Ti3Sc2N4 (P-3m1, no. 164) | PET-OMAD-S (machine-learned potential) | volume of the unit cell (9 atoms) 98.81 Å³
Sn2Al2FeMn (P-4m2, no. 115) | AM05 | volume of the unit cell (6 atoms) 99.19 Å³
Pt2PbSrBa2O6 (Cm, no. 8) | r2SCAN+rVV10 | volume of the unit cell 393.1 Å³ | number of atoms in the cell 24
GaN (P6_3/mmc, no. 194) | rev-vdW-DF2 | volume of the unit cell (4 atoms) 63.28 Å³
diamond cubic Si | PET-OMAD-S (machine-learned potential) | volume of the unit cell 160.4 Å³ | number of atoms in the cell 8
HgInTeI (P3m1) | rVV10 | volume of the unit cell (4 atoms) 150.9 Å³ | volume per atom 37.73 Å³
Bi2AuHgAs2 (Pm, no. 6) | optB86b-vdW | volume of the unit cell 151.0 Å³ | number of formula units Z 1
CaRhNiSi2 (I-4m2) | AM05 | volume of the unit cell 155.5 Å³ | number of formula units Z 2
Nb2O5 (C2/m, no. 12) | DFT-LDA (remark: doubtful: it relaxed to a cell whose proportions differ from the given one's by over 8%) | volume of the unit cell (Z = 2) 224.1 Å³
InO3H3 (R-3, no. 148) | DFT (PBEsol) | volume of the unit cell (hexagonal axes) 743.4 Å³ | number of atoms in the cell 84
CrInS3 (P2_1/m, no. 11) | r2SCAN+rVV10 | volume of the unit cell (10 atoms) 200.7 Å³
PdCuBa4Si6 (Fmm2, no. 42) | SevenNet-0 (machine-learned potential) | volume of the unit cell (Z = 4) 1242 Å³ | volume per atom 25.87 Å³
Zr3AlO (Pm-3m) | r2SCAN+rVV10 | volume of the unit cell 86.75 Å³ | number of formula units Z 1
RaB2O4 (R-3, no. 148) | r2SCAN+rVV10 | volume of the unit cell (hexagonal axes) 940.0 Å³ | number of formula units Z 9 | volume per atom 14.92 Å³
Ru2YBP (Cmcm, no. 63) | SCAN+rVV10 | volume of the unit cell (20 atoms) 296.1 Å³ | volume per atom 14.80 Å³
NiRuHfSc (F-43m, no. 216) | SOGGA | volume of the unit cell (Z = 4) 251.5 Å³
PdPb2 (I4/mcm) | SevenNet-0 (machine-learned potential) | volume of the unit cell 293.0 Å³ | number of atoms in the cell 12
NiCuTe (P4/nmm, no. 129) | r2SCAN meta-GGA | volume of the unit cell (6 atoms) 95.70 Å³ | volume per atom 15.95 Å³
Pd4FeMn3 (P2/m, no. 10) | DFT (PBEsol) | volume of the unit cell (Z = 1) 112.2 Å³
NiCo2NbSi2 (Pmn2_1, no. 31) | SevenNet-l3i5 (machine-learned potential) | volume of the unit cell (Z = 2) 148.1 Å³
In4Ag4Ti3Zr (P-43m, no. 215) | r2SCAN meta-GGA | volume of the unit cell (12 atoms) 255.4 Å³
Ni3Ba (R-3m, no. 166) | r2SCAN meta-GGA | volume of the unit cell (hexagonal axes, 12 atoms) 230.3 Å³
ZnSO4·7H2O (P2_12_12_1, no. 19) | PBE+D3 | volume of the unit cell (Z = 4) 953.6 Å³
RuNbCN (P-6m2) | PET-OMAD-S (machine-learned potential) | volume of the unit cell (4 atoms) 47.21 Å³
AlHfSe (P4/nmm, no. 129) | DFT (PBEsol) | volume of the unit cell 113.0 Å³ | number of atoms in the cell 6 | volume per atom 18.83 Å³
WCrO6 (P4/nmm) | PET-OMAD-S (machine-learned potential) | volume of the unit cell 224.5 Å³ | number of atoms in the cell 16 | volume per atom 14.03 Å³
RbB2NbO6 (R-3, no. 148) | r2SCAN+D3(BJ)-ATM | volume of the unit cell (hexagonal axes, 30 atoms) 388.4 Å³ | volume per atom 12.95 Å³
Ga2CoO4 (Imma, no. 74) | r2SCAN meta-GGA | volume of the unit cell 287.3 Å³ | number of atoms in the cell 28
TiHfCN (R3m) | DFT (PBE) | volume of the unit cell (hexagonal axes, Z = 3) 132.7 Å³
CuFeAsI (P2_1, no. 4) | r2SCAN+rVV10 | volume of the unit cell (Z = 20) 1642 Å³
HfTi2C2N (P3m1) | PET-OMat-S (machine-learned potential) | volume of the unit cell (6 atoms) 64.81 Å³
V2Co (I4/mcm) | SG4 | volume of the unit cell 147.0 Å³ | number of atoms in the cell 12 | volume per atom 12.25 Å³